HSE06+D3(BJ) run on TiSnSSe3 (Cm), sheet, 1L finished: calculated electronic band gap = 0.0 eV